When CaMgPt2Al in I-4m2 is calculated with DFT-PBEsol, the resistivity–mean free path product in the basal plane is 14.04 10⁻¹⁶ Ω m², the ρλ along the c-axis is 11.27 10⁻¹⁶ Ω m², the Poisson's ratio (Hill) is 0.371, the longitudinal wave velocity of the polycrystalline aggregate is 4.007 km/s, the polycrystalline transverse sound velocity is 1.817 km/s and the Debye temperature (elastic) is 227.8 K.

We ran DFT-PBEsol on TaAg3Zn2 in P4/mmm and found that its resistivity–mean free path product in the basal plane is 7.795 10⁻¹⁶ Ω m², its ρλ along the c-axis is 16.67 10⁻¹⁶ Ω m², its Poisson's ratio (Hill) is 0.368, its longitudinal wave velocity of the polycrystalline aggregate is 4.060 km/s, its polycrystalline transverse sound velocity is 1.855 km/s and its Debye temperature (elastic) is 248.4 K.